NiPtO₃ [#148] by r2SCAN+U => net moment 0.00 μB per atom
Li₄Ni₃MnFe₂W₂O₁₆ [#8] by r2SCAN+U => net moment 0.04 μB per atom
TiTa₂Se₄ [#12] by r2SCAN+rVV10 (remark: the magnetic order is undecided) => net moment 0.19 μB per atom
YScMg₄ [#71] by r2SCAN => net moment 0.00 μB per atom